First-principles data

BaSiP2O8 (C2/m, monoclinic), Si_i defect, growth conditions most conducive to defect formation
functional: r2SCAN with HSE06 band edges
formation energy in the +4 charge state with the Fermi level at the valence band maximum: -5.35 eV
formation energy in the +3 charge state with the Fermi level at the valence band maximum: -2.07 eV
formation energy in the 0 charge state with the Fermi level at the valence band maximum: 6.73 eV
formation energy in the -1 charge state with the Fermi level at the valence band maximum: 12.38 eV
formation energy in the -2 charge state with the Fermi level at the valence band maximum: 18.08 eV

SnLa2Se4 (C2/m, monoclinic)
functional: r2SCAN+rVV10 shifted to the HSE06 gap
zero-frequency electronic refractive index: 2.89
optical dielectric constant: 8.33
n(589 nm): 3.58
long-wavelength birefringence: 0.156
birefringence value (Δn) at λ = 589 nm: 0.419
direct optical absorption onset E_onset at 1 μm⁻¹: 1.82 eV

1T-NbTe2 (P-3m1), -0.8% uniaxial strain along [11-20]
functional: HISS
density of states N(E) averaged over approximately EF ± 0.2 eV: 0.477 states/eV per atom
Fermi velocity averaged over the Fermi surface: 6.026 10⁵ m/s

gamma-Ni31Si12
functional: BLYP
second-order elastic constant C33: 222 GPa
second-order elastic constant C44: 46.7 GPa
second-order elastic constant C66: 48.0 GPa

BHSe (C2/m, monoclinic)
functional: r2SCAN with spin–orbit coupling
spin splitting ΔEVB: 0.00 meV
valence-band linear Rashba/Dresselhaus spin-splitting coefficient: 0.00 eV Å
CB spin splitting: 0.00 meV
spin-splitting coefficient αCB: 0.00 eV Å

Fe60Co20Zr6B14 glass
functional: r2SCAN meta-GGA
remark: a learned potential made the glass
density ρ: 7.60 g/cm³

Bi2CuZr6 (P-62m, hexagonal)
functional: r2SCAN+rVV10
net magnetization: 0.0 Bohr magnetons per atom

Al2Pd3Ba (P6/mmm, hexagonal)
functional: r2SCAN meta-GGA
free-carrier plasma frequency: 4.63 eV
r.m.s. Fermi speed: 8.19 ×10⁵ m/s
λ × ρ0: 21.2 ×10⁻¹⁶ Ω m²
smallest principal plasma frequency: 2.36 eV
max. plasma freq.: 7.29 eV
ρ0λ along the best axis: 9.39 ×10⁻¹⁶ Ω m²

Ga8Pd3Ba3 (Immm, orthorhombic)
functional: r2SCAN meta-GGA
partial DOS of Ba 5d states at EF per eV and Ba atom: 0.27
partial DOS of Pd 4d states at EF per eV and Pd atom: 0.12
partial DOS of Ga 4s states at EF per eV and Ga atom: 0.035
partial DOS of Ga 4p states at EF per eV and Ga atom: 0.24

Re2La3O10 (C2/m, monoclinic)
functional: r2SCAN meta-GGA
shear modulus μ: 57 GPa
E: 150 GPa

InIr2Zr2 (P4/mbm, tetragonal)
functional: r2SCAN meta-GGA
remark: metallic, and in good metals electrons carry most of the heat
B/G: 2.78
P-wave velocity VP: 4.57 km s⁻¹
transverse sound velocity: 2.25 km s⁻¹
average sound velocity: 2.53 km s⁻¹
Debye temperature θD: 282 K
κL,min: 0.71 W/(m K)

Ac2Ce2O7 (Fd-3m, cubic), 300 K
functional: r2SCAN meta-GGA
phonon thermal conductivity (κph): 3.0 W/(m K)
isotopically pure κph: 3.0 W/(m K)
lattice thermal conductivity κL for 100 nm grains: 1.8 W/(m K)
thermal diffusivity of the lattice: 1.4 mm²/s
isochoric volumetric heat capacity: 2.12 MJ/(m³ K)
mode-heat-capacity-weighted average anharmonic linewidth as a percentage of frequency: 3.7

Cs2SiCl5I (I4mm, tetragonal)
functional: PET-MAD-S 1.6+D3(BJ) (machine-learned potential)
formation energy: -1.8 eV/atom

CdBa3Ge2O8 (P-3m1, trigonal)
functional: r2SCAN shifted to the HSE06 gap
refractive index at 589 nm (E ⊥ c): 1.86
c-axis refractive index at 589 nm: 1.93

TiMgSc2 (P4/mmm, tetragonal)
functional: r2SCAN meta-GGA
ε1 at 633 nm: -4.0
ε2 at 633 nm: 20

TiInCoS3 (P21/m, monoclinic)
functional: r2SCAN+rVV10
formation energy relative to the convex hull: 87 meV atom⁻¹
cohesive energy Ec: 4.58 eV/atom
density ρ: 4.45 g/cm³